We ran r2SCAN+SOC on AuCuPd2V6 [Amm2] and found that its unit cell volume is 276.1 Å³, its number of atoms in the cell is 20 and its volume per atom is 13.80 Å³.

We ran PET-OMat-S (machine-learned potential) on Ag3Cu [Pm-3m] and found that its cell volume V (Z = 1) is 65.50 Å³ and its volume per atom is 16.38 Å³.

We ran HISS on SrCaLa4C2Sn2 [I4/mmm] and found that its unit cell volume is 564.2 Å³ and its number of formula units Z is 2.

We ran PET-MAD-S 1.6 (machine-learned potential) on TaLaP2 [R-3m] and found that its unit cell volume (hexagonal axes, Z = 3) is 246.2 Å³.